First-principles data

We ran r2SCAN+rVV10 and r2SCAN on VAg₃Se₂S₂ [Cmm2, #35] and found that its hole Frohlich coupling is 0.279, its hole polaron binding is 7.4 meV, its hole polaron mass is 0.71 m_e and its mean longitudinal polar phonon is 26 meV.
When Nb2VW3Mo6 [Immm] is calculated with r²SCAN, the quadrupole coupling size (V) is 1.45 MHz and the highest NQR line (V) is 0.310 MHz.